Calculated properties

Task: estimate the r2SCAN+U result for ilmenite-type CuVO3 in R-3.
Answer: r2SCAN+U BTE 4ph share of heat-carrying phonon scattering at T = 300 K 20.0 %

Task: estimate the r2SCAN+U result for Ni6PtO8 in Fm-3m, No. 225 (temperature: 300).
Answer: r2SCAN+U BTE 4ph share of heat-carrying phonon scattering at T = 300 K 5.8 % and phonon mean free path at 50% cumulative lattice thermal conductivity at 300 K (BTE, r2SCAN+U) 152.1 nm